r²SCAN gives ZnHfSc2 (P4/mmm) an elastic stiffness constant C11 of 138 GPa, an elastic stiffness constant C12 of 39.6 GPa, an elastic stiffness constant C13 of 63.0 GPa, an elastic stiffness constant C33 of 115 GPa, an elastic stiffness constant C44 of 73.1 GPa and an elastic stiffness constant C66 of 40.7 GPa.
r²SCAN+U predicts that IrCoLa2O6 (P21/c) has an elastic stiffness constant C11 of 221 GPa, an elastic stiffness constant C12 of 157 GPa, an elastic stiffness constant C13 of 129 GPa, an elastic stiffness constant C22 of 202 GPa, an elastic stiffness constant C23 of 140 GPa and an elastic stiffness constant C33 of 268 GPa.
r²SCAN gives Mg2ScPN4 (Pmn21) an elastic stiffness constant C11 of 267 GPa, an elastic stiffness constant C12 of 132 GPa, an elastic stiffness constant C13 of 123 GPa, an elastic stiffness constant C22 of 244 GPa, an elastic stiffness constant C23 of 92.5 GPa and an elastic stiffness constant C33 of 208 GPa.
r²SCAN gives Ir6RuFe2 (P-1) an elastic stiffness constant C24 of -1.9 GPa, an elastic stiffness constant C25 of 12.9 GPa, an elastic stiffness constant C26 of 1.1 GPa, an elastic stiffness constant C34 of -6.9 GPa, an elastic stiffness constant C35 of 2.4 GPa and an elastic stiffness constant C36 of 0.1 GPa.
r²SCAN gives GaNi8Hf3 (R3m) an elastic stiffness constant C11 of 313 GPa, an elastic stiffness constant C12 of 139 GPa, an elastic stiffness constant C13 of 120 GPa, an elastic stiffness constant C33 of 334 GPa, an elastic stiffness constant C44 of 63.7 GPa and an elastic stiffness constant C14 of -5.8 GPa.
r²SCAN+U predicts that CrGaMn2O6 (P1) has an elastic stiffness constant C44 of 63.8 GPa, an elastic stiffness constant C55 of 108 GPa, an elastic stiffness constant C66 of 50.1 GPa, an elastic stiffness constant C14 of 26.7 GPa, an elastic stiffness constant C15 of 5.9 GPa and an elastic stiffness constant C16 of 7.8 GPa.
r²SCAN+rVV10 predicts that C9H6O7Sr (P-1) has an elastic stiffness constant C11 of 35.6 GPa, an elastic stiffness constant C12 of 7.3 GPa, an elastic stiffness constant C13 of 33.9 GPa, an elastic stiffness constant C22 of 53.3 GPa, an elastic stiffness constant C23 of 7.8 GPa and an elastic stiffness constant C33 of 106 GPa.
r²SCAN predicts that RhLaN3 (Cmmm) has an elastic stiffness constant C11 of 227 GPa, an elastic stiffness constant C12 of 83.6 GPa, an elastic stiffness constant C13 of 66.2 GPa, an elastic stiffness constant C22 of 276 GPa, an elastic stiffness constant C23 of 51.2 GPa and an elastic stiffness constant C33 of 161 GPa.
r²SCAN predicts that Hf4InC2Bi (P-6m2) has an elastic stiffness constant C11 of 254 GPa, an elastic stiffness constant C12 of 87.9 GPa, an elastic stiffness constant C13 of 75.6 GPa, an elastic stiffness constant C33 of 249 GPa and an elastic stiffness constant C44 of 84.4 GPa.
r²SCAN+U predicts that V10Mg9O24 (P-1) has an elastic stiffness constant C11 of 296 GPa, an elastic stiffness constant C12 of 109 GPa, an elastic stiffness constant C13 of 96.6 GPa, an elastic stiffness constant C22 of 278 GPa, an elastic stiffness constant C23 of 106 GPa and an elastic stiffness constant C33 of 345 GPa.
r²SCAN+rVV10 gives AgIBr (P-1) an elastic stiffness constant C24 of -9.2 GPa, an elastic stiffness constant C25 of -9.1 GPa, an elastic stiffness constant C26 of 1.8 GPa, an elastic stiffness constant C34 of -6.1 GPa, an elastic stiffness constant C35 of -6.1 GPa and an elastic stiffness constant C36 of 1.2 GPa.
r²SCAN predicts that Ga2Rh5As (Pbam) has an elastic stiffness constant C44 of 95.8 GPa, an elastic stiffness constant C55 of 104 GPa and an elastic stiffness constant C66 of 66.1 GPa.
r²SCAN+rVV10 gives In5AgTe8 (C2) an elastic stiffness constant C11 of 51.9 GPa, an elastic stiffness constant C12 of 23.3 GPa, an elastic stiffness constant C13 of 10.4 GPa, an elastic stiffness constant C22 of 40.7 GPa, an elastic stiffness constant C23 of 23.2 GPa and an elastic stiffness constant C33 of 51.4 GPa.
r²SCAN gives RhNi2ScB (P4/mmm) an elastic stiffness constant C11 of 306 GPa, an elastic stiffness constant C12 of 126 GPa, an elastic stiffness constant C13 of 110 GPa, an elastic stiffness constant C33 of 377 GPa and an elastic stiffness constant C66 of 19.5 GPa.
r²SCAN+rVV10 gives C10H20O2Si (P-1) an elastic stiffness constant C11 of 35.4 GPa, an elastic stiffness constant C12 of 0.9 GPa, an elastic stiffness constant C13 of 5.3 GPa, an elastic stiffness constant C22 of 30.1 GPa, an elastic stiffness constant C23 of 11.5 GPa and an elastic stiffness constant C33 of 19.4 GPa.
r²SCAN gives AgMgC2O6 (P-1) an elastic stiffness constant C44 of 35.5 GPa, an elastic stiffness constant C55 of 38.4 GPa, an elastic stiffness constant C66 of 63.1 GPa, an elastic stiffness constant C14 of -23.8 GPa, an elastic stiffness constant C15 of 5.0 GPa and an elastic stiffness constant C16 of 8.8 GPa.
r²SCAN predicts that ordered FeTe1.5Se0.5 (Pm) has an elastic stiffness constant C46 of -1.3 GPa.
r²SCAN predicts that NiSr4Ba (C2/c) has an elastic stiffness constant C11 of 18.8 GPa, an elastic stiffness constant C12 of 3.9 GPa, an elastic stiffness constant C13 of 11.2 GPa, an elastic stiffness constant C22 of 24.8 GPa, an elastic stiffness constant C23 of 9.0 GPa and an elastic stiffness constant C33 of 23.3 GPa.
r²SCAN+rVV10 gives Y6Si2PTe3 (C2/m) an elastic stiffness constant C46 of -8.0 GPa.
r²SCAN predicts that Zn2Au2Cu3 (C2/m) has an elastic stiffness constant C11 of 183 GPa, an elastic stiffness constant C12 of 118 GPa, an elastic stiffness constant C13 of 121 GPa, an elastic stiffness constant C22 of 221 GPa, an elastic stiffness constant C23 of 83.0 GPa and an elastic stiffness constant C33 of 194 GPa.
r²SCAN+U predicts that AgV2P4O14 (P-1) has an elastic stiffness constant C24 of 18.6 GPa, an elastic stiffness constant C25 of 25.6 GPa, an elastic stiffness constant C26 of 6.3 GPa, an elastic stiffness constant C34 of 10.1 GPa, an elastic stiffness constant C35 of 5.9 GPa and an elastic stiffness constant C36 of -14.5 GPa.
r²SCAN+rVV10 predicts that Bi2Ca2Ba (P-3m1) has an elastic stiffness constant C11 of 53.5 GPa, an elastic stiffness constant C12 of 23.3 GPa, an elastic stiffness constant C13 of 20.5 GPa, an elastic stiffness constant C33 of 40.3 GPa, an elastic stiffness constant C44 of 24.1 GPa and an elastic stiffness constant C14 of 1.5 GPa.
r²SCAN predicts that BaAl2 (P4/nmm) has an elastic stiffness constant C11 of 60.0 GPa, an elastic stiffness constant C12 of -0.2 GPa, an elastic stiffness constant C13 of 20.6 GPa, an elastic stiffness constant C33 of 33.8 GPa, an elastic stiffness constant C44 of 18.5 GPa and an elastic stiffness constant C66 of 35.8 GPa.
r²SCAN gives AgPd4Y5 (P4/mmm) an elastic stiffness constant C11 of 137 GPa, an elastic stiffness constant C12 of 66.7 GPa, an elastic stiffness constant C13 of 70.7 GPa, an elastic stiffness constant C33 of 127 GPa, an elastic stiffness constant C44 of 30.7 GPa and an elastic stiffness constant C66 of 31.0 GPa.
r²SCAN+rVV10 gives SnAg2SrSeS3 (P1) an elastic stiffness constant C44 of 18.2 GPa, an elastic stiffness constant C55 of 17.1 GPa, an elastic stiffness constant C66 of 15.6 GPa, an elastic stiffness constant C14 of -5.6 GPa, an elastic stiffness constant C15 of 6.7 GPa and an elastic stiffness constant C16 of -4.7 GPa.
r²SCAN predicts that BaBr2F8 (I-4) has an elastic stiffness constant C11 of 33.4 GPa, an elastic stiffness constant C12 of 15.5 GPa, an elastic stiffness constant C13 of 16.8 GPa, an elastic stiffness constant C33 of 22.4 GPa, an elastic stiffness constant C44 of 8.2 GPa and an elastic stiffness constant C66 of 8.2 GPa.
r²SCAN predicts that SrCoZnGa2 (P4/mmm) has an elastic stiffness constant C11 of 203 GPa, an elastic stiffness constant C12 of 12.2 GPa, an elastic stiffness constant C13 of 11.5 GPa, an elastic stiffness constant C33 of 184 GPa, an elastic stiffness constant C44 of 19.6 GPa and an elastic stiffness constant C66 of 16.1 GPa.
r²SCAN gives Cu3Pt9B5 (P-62m) an elastic stiffness constant C11 of 304 GPa, an elastic stiffness constant C12 of 234 GPa, an elastic stiffness constant C13 of 222 GPa, an elastic stiffness constant C33 of 274 GPa and an elastic stiffness constant C44 of 62.4 GPa.
r²SCAN predicts that PbK2F4 (Pbam) has an elastic stiffness constant C44 of 15.5 GPa, an elastic stiffness constant C55 of 15.5 GPa and an elastic stiffness constant C66 of 13.0 GPa.
r²SCAN predicts that Ga2BaGe2O8 (C2/c) has an elastic stiffness constant C44 of 18.3 GPa, an elastic stiffness constant C55 of 32.8 GPa, an elastic stiffness constant C66 of 19.6 GPa, an elastic stiffness constant C15 of 8.2 GPa, an elastic stiffness constant C25 of -13.8 GPa and an elastic stiffness constant C35 of 0.0 GPa.
r²SCAN gives InAu2Pd5 (I4/mmm) an elastic stiffness constant C11 of 202 GPa, an elastic stiffness constant C12 of 139 GPa, an elastic stiffness constant C13 of 152 GPa, an elastic stiffness constant C33 of 202 GPa, an elastic stiffness constant C44 of 73.8 GPa and an elastic stiffness constant C66 of 47.1 GPa.
r²SCAN+U gives low-temperature clinopyroxene VLiSi2O6 an elastic stiffness constant C44 of 92.1 GPa, an elastic stiffness constant C55 of 83.4 GPa, an elastic stiffness constant C66 of 85.5 GPa, an elastic stiffness constant C15 of -4.3 GPa, an elastic stiffness constant C25 of 11.1 GPa and an elastic stiffness constant C35 of -24.9 GPa.